Simulation summary

With DFT-r2SCAN, we obtain for ZrCuSn in #62 a lightness in the CIE L*a*b* color space of 73, a CIELAB a* of 1, a CIELAB b* of -1 and a CIELAB chroma C* of 1.
With DFT-r2SCAN, we obtain for Pd5AlSn in #123 a lightness in the CIE L*a*b* color space of 85, a CIELAB a* of -1, a CIELAB b* of 5 and a CIELAB chroma C* of 5.
With DFT-r2SCAN, we obtain for Zr6NiC4 in #63 a lightness in the CIE L*a*b* color space of 71, a CIELAB a* of 0.00, a CIELAB b* of 0.00 and a CIELAB chroma C* of 1.
Calculations on CaAu6Ga in #123 with DFT-r2SCAN yield a lightness in the CIE L*a*b* color space of 85, a CIELAB a* of 0.00, a CIELAB b* of 13 and a CIELAB chroma C* of 13.
Calculations on Hf3O in R-3c with DFT-r2SCAN yield a lightness in the CIE L*a*b* color space of 74, a CIELAB a* of 4, a CIELAB b* of -2 and a CIELAB chroma C* of 4.
Calculations on Mg2Au4AlSn in R-3m with DFT-r2SCAN yield a lightness in the CIE L*a*b* color space of 91, a CIELAB a* of 0.00, a CIELAB b* of 1 and a CIELAB chroma C* of 1.
Calculations on NiPtZn3Sn2 in #194 with DFT-r2SCAN yield a lightness in the CIE L*a*b* color space of 79, a CIELAB a* of -3, a CIELAB b* of -1 and a CIELAB chroma C* of 3.
With DFT-r2SCAN, we obtain for Hf3TiN2 in #38 a lightness in the CIE L*a*b* color space of 72, a CIELAB a* of 0.00, a CIELAB b* of -2 and a CIELAB chroma C* of 2.
Calculations on Ti2CTe in #160 with DFT-r2SCAN yield a lightness in the CIE L*a*b* color space of 73, a CIELAB a* of 0.00, a CIELAB b* of 3 and a CIELAB chroma C* of 3.
With DFT-r2SCAN, we obtain for YPdPt in #63 a lightness in the CIE L*a*b* color space of 75, a CIELAB a* of 2, a CIELAB b* of -3 and a CIELAB chroma C* of 4.
With r²SCAN+rVV10, we obtain for Y6Si2SbTe3 in C2/m a lightness in the CIE L*a*b* color space of 66, a CIELAB a* of 1, a CIELAB b* of 3 and a CIELAB chroma C* of 3.
Calculations on La2GeSi3 in #69 with DFT-r2SCAN yield a lightness in the CIE L*a*b* color space of 83, a CIELAB a* of -1, a CIELAB b* of 7 and a CIELAB chroma C* of 7.